We ran r²SCAN on Zn5Ga8Al (space group I-4) and found that its interband ε2 (0.5 eV) is 146, its interband ε2 (0.75 eV) is 117, its interband ε2 (1 eV) is 112, its interband ε2 (1.25 eV) is 97, its interband ε2 (1.5 eV) is 78 and its interband ε2 (2 eV) is 41.

When Sc2Zr2O7 (space group C2/m) is calculated with HSE06, the electronic permittivity is 3.60, the refractive index is 1.90, the birefringence is 0.057, the reflectance below the gap is 0.096 and the electronic polarisability is 17.9 Å³ per formula unit.

We ran r²SCAN+rVV10 with HSE06 band edges on a monoclinic Ta2O5 (110)/chalcopyrite MgGeAs2 (101) junction and found that its valence offset (film less substrate) is -3.48 eV and its conduction offset (film less substrate) is -0.31 eV.

We ran r²SCAN+rVV10 on MgMoPoO6 (space group P21212) and found that its energy above hull is 36 meV/atom, its cohesive energy is 5.08 eV/atom, its density is 6.01 g/cm³ and its formation energy with spin-orbit coupling is -1.971 eV/atom.

When Sm2O2(CN2) (space group P-3m1) is calculated with r²SCAN, the mean on site force constant (Sm) is 238 N/m, the mean on site force constant (C) is 861 N/m, the mean on site force constant (O) is 183 N/m and the mean on site force constant (N) is 483 N/m.

We ran r²SCAN on MgPdPt3 (space group P21/m) and found that its field gradient Vzz (Mg) is -0.30 ×10²¹ V/m², its field gradient's asymmetry (Mg) is 0.45, its quadrupole coupling size (Mg) is 1.46 MHz, its highest NQR line (Mg) is 0.422 MHz, its field gradient Vzz (Pd) is 2.99 ×10²¹ V/m² and its field gradient's asymmetry (Pd) is 0.42.

We ran HSE06 on a (11-20)-oriented surface of CoAuIn (space group P3m1) (6.7 Å thick) (remark: doubtful: it includes the strain energy of another functional's geometry) and found that its surface energy is 0.62 J/m2.

We ran r²SCAN on Na3Np3ZrS8 (space group R-3m) and found that its effective density of valence states at 300 K is 1.1e+20 per cm³, its distance to the next valence band of its spin is 0.00 eV and its distance to the valence top of the other spin is 2.08 eV.

When VO (space group P63mc) is calculated with r²SCAN, the formation energy is -1.81 eV/atom. As measured, VO (Fm-3m) has a formation enthalpy of -426.8 kJ/mol (298 K).

When a (11-20)-oriented surface of Pt2PdGe4 (space group R-3m) (9.9 Å thick) is calculated with LDA, the density of states within about 0.2 eV of the Fermi level is 0.415 states/eV per atom.

We ran r²SCAN+rVV10 with HSE06 band edges on Cu on the Al site in AgCuAl2Te4 (space group I-42m) (growth conditions most conducive to defect formation) (remark: further charges may be stable) and found that its formation energy with Fermi level at valence band top (charge -2) is 1.70 eV.

When cinnabar-type HgSe (space group P3221) (under 0.5 GPa) is calculated with r²SCAN+D3(BJ), the lowest optical phonon at the zone centre (negative if imaginary) is 30.06 cm⁻¹.

When a film of crystalline Mo3Os on amorphous HfO2, interfacial oxygen 4.5 nm⁻² is calculated with r²SCAN with HSE06 band edges (remark: a learned potential made the glass; doubtful), the hole barrier is 3.452 eV.

When CaIr (space group P63/mmc) is calculated with r²SCAN, the absorption of a small sphere in water (400 to 700 nm) is 8.5 μm²/μm³ and the absorption of a small sphere in water (700 to 1350 nm) is 5.5 μm²/μm³.

When Na3DyEr2S6 (space group C2/m) is calculated with r²SCAN, the electron density of states mass is 1.4 m_e, the effective density of conduction states at 300 K is 4.1e+19 per cm³, the distance to the next conduction band is 0.44 eV, the hole mass is 0.97 m_e, the hole density of states mass is 1.9 m_e and the effective density of valence states at 300 K is 6.6e+19 per cm³.

We ran r²SCAN on Pd2Cu13 (space group P-1) and found that its mean Bader basin volume (Pd) is 15.4 Å³ and its mean Bader basin volume (Cu) is 11.4 Å³.

We ran r²SCAN on Ca2Pd5Zn2Sb (space group P4/mbm) and found that its states at the Fermi level per eV per atom of its element (Ca 3d) is 0.17, its states at the Fermi level per eV per atom of its element (Pd 4d) is 0.10, its states at the Fermi level per eV per atom of its element (Zn 3d) is 0.008, its states at the Fermi level per eV per atom of its element (Sb 5s) is 0.076 and its states at the Fermi level per eV per atom of its element (Sb 5p) is 0.27.

When Ag4Au4Ge (space group I4/mmm) is calculated with r²SCAN, the volume is 17.4 Å³/atom.

We ran r²SCAN+rVV10 on In2Se3 (space group R-3c) and found that its calculated band gap is 0.00 eV. In the lab, In2Se3 (α) shows a band gap of 1.2 eV.

We ran r²SCAN+rVV10 on C12H12CdCl2N2O2 (space group P-1) (remark: without LO-TO splitting) and found that its highest zone-center phonon frequency is 3201 cm-1.

When n-type conduction in NaTbSe2 (space group R-3m) is calculated with r²SCAN + spin-orbit coupling, the highest power factor over relaxation time (300 K) is 12 ×10¹⁰ W/(m K² s), the highest power factor over relaxation time (600 K) is 34 ×10¹⁰ W/(m K² s) and the highest power factor over relaxation time (900 K) is 61 ×10¹⁰ W/(m K² s).

When Ra5GeBr5 (space group C2/m) is calculated with r²SCAN+rVV10, the volume is 44.0 Å³/atom.

We ran HSE06 on a N substitutional on O next to a N substitutional on O in ZnO (remark: the host may rearrange around N_O–N_O(+3)) and found that its net spin moment (charge +3) is 1 μB.

We ran r²SCAN on KLiO (space group Cmce) and found that its electron mass (along a) is 0.39 m_e, its electron mass (along b) is 0.54 m_e and its electron mass (along c) is 0.55 m_e.